DFT results

With r2SCAN+rVV10, we obtain for cubic lanthanum tin nitride (La3SnN) (#221) a formation energy of -1.19 eV atom⁻¹.
With rev-vdW-DF2, we obtain for orthorhombic strontium calcium thallium nitride (Sr3CaTl2N2) (#38) a formation energy of -0.64 eV atom⁻¹.